DFT results

At the WC level, Zr4N (Pm-3m) shows an atomic volume of 18 Å³ per atom.